DFT results

BEEF-vdW gives Co2MgSi (Fm-3m) a formation energy per atom of -0.30 eV/atom. r2SCAN+rVV10 with HSE06 band edges predicts that Cd vacancy in Cd3BeSe4 (P-43m) (in the growth that favours it most) (remark: further charges may be stable) has a ΔH_f (E_F = E_VBM + E_g/2) of 1.41 eV. r²SCAN predicts that monoclinic KRb2Ag3O6 (C2/m, monoclinic) has a unit cell dimension a of 9.592 Å, a unit-cell parameter b of 11.94 Å, a unit-cell edge length c of 8.025 Å, a calculated density of 5.186 g/cm3, a nearest-neighbor distance averaged over all atoms of 2.233 Å and an interaxial angle β in the conventional cell of 118.6 deg. GGA-PBEsol gives InGaPSb (P3m1) an elastic stiffness c44 of 23.93 GPa, a Hill-averaged Poisson ratio of 0.276, an empirically predicted hardness H_V of 4.614 GPa, a polycrystalline longitudinal elastic wave velocity v_l of 4.358 km/s, a polycrystalline transverse sound velocity of 2.423 km/s and an elastic-constant Debye temperature T_D of 268.1 K. r²SCAN predicts that cubic MoCo4Pt (F-43m, cubic) has a distance between nearest cobalt atoms of 2.34 Å, a minimum Co–Pt interatomic distance of 2.76 Å and a minimum Mo–Co interatomic distance of 2.76 Å. r2SCAN+rVV10 gives Pca21 HfO2(100) on Fm-3m TaC(100) (remark: this method missed its lab check) an out-of-plane static dielectric constant of the film material (bulk value) of 18.5 and a bulk high-frequency dielectric constant of the film material along the film normal of 4.67. Experimentally, unstrained BaO (Fm-3m) has a refractive index of 1.98 (at 589.3 nm, 293 K). HSE06+BSE gives rock-salt BaO (Fm-3m) (+1.6% uniaxial strain along [001]) a refractive index at λ = 589 nm from the Bethe–Salpeter equation of 2.154. r²SCAN predicts that monoclinic BaCaAmSbO6 (C2/c, monoclinic) has an average Bader charge of Ba of 1.57 e, an average Bader charge of Ca of 1.62 e, an average Bader charge of Am of 2.06 e, an average Bader charge of Sb of 3.01 e and an average Bader charge of O of -1.38 e.